Simulation summary

According to DFT-r2SCAN, WSeBr₄ (space group Cc) has a cell volume of 812.6 Å³, a number of formula units Z of 4 and a volume per atom of 33.86 Å³. According to DFT-r2SCAN, PbTiO3 (space group Imma) has a cell volume (Z = 4) of 244.5 Å³ and a volume per atom of 12.23 Å³.